| crystal | space group | method | result |
|---|---|---|---|
| C20H24F6N6O2Si | No. 2 | r2SCAN+rVV10 | nearest neighbours (H–O) 0.97 Å; nearest neighbours (N–H) 1.03 Å; nearest neighbours (H–C) 1.08 Å; nearest neighbours (N–C) 1.33 Å; nearest neighbours (Si–F) 1.68 Å; nearest neighbours (H–F) 1.69 Å |
| Fe8Co2Zn | C2/m | r2SCAN | theoretical band gap 0.00 eV |